Al2Ru [I4/mmm] | PBEsol+DMFT | electronic heat capacity coefficient 0.657 mJ/(mol K²)
Al3SiY4 [Imm2] | r2SCAN meta-GGA | E_hull 5 meV per atom | cohesion energy 4.59 eV/atom | density of states at the Fermi energy 0.49 per eV per atom | Sommerfeld constant without mass enhancement 9.28 mJ/(mol K²) | volumetric mass density 3.99 g/cc